ScPd4Cd3 [I4/mmm]; r²SCAN; volume per atom 17 Å³ per atom
Ca2FeN2 [C2/m]; r²SCAN (remark: not the ground state); volume per atom 15 Å³ per atom